Si39BC39As (P1) by r2SCAN meta-GGA → total magnetization per formula unit 0.00 μB
SrHgSiTe4 (C2) by r2SCAN meta-GGA → total magnetization per formula unit 0.00 μB
Pr2Ag2O5 (C2/m) by HSE06 hybrid DFT (remark: another spin order may be lower) → total magnetization per formula unit 3.50 μB
AgBSe2 (I-42d) by r²SCAN+rVV10 → total magnetization per formula unit 0.00 μB
UBiTe (P4/nmm) by vdW-DF2 → total magnetization per formula unit 2.72 μB
Rb2Na3(CN2)2(N3) (Fmmm) by GGA-PBEsol → total magnetization per formula unit 0.00 μB
CaLaGa3S7 (Cmm2) by r²SCAN+rVV10 → total magnetization per formula unit 0.00 μB
La2Pd3Cu2 (Cmcm) by r2SCAN meta-GGA → total magnetization per formula unit 0.00 μB